## amorphous B14.6Si13.8Al13.3O36.2N22.2
r2SCAN with HSE06's shift results
remark: a learned potential made the glass
theoretical Tauc bandgap E_g: 5.465 eV
n (λ = 633 nm): 1.706

## Dy4CrGa12 in #229
DFT (r2SCAN) results
DOS at E_F: 0.31 per eV per atom

## ReOs3Ir3 in P63/m, (12-31) surface
DFT (r2SCAN) results
E_vac − E_F: 5.33 eV

## CsW2O2F9 in #13
DFT (r2SCAN) results
convex hull distance ΔE_hull: 0.0 meV per atom
cohesive energy: 5.08 eV/atom
calculated density: 4.96 g/cc
formation energy with SOC: -2.910 eV/atom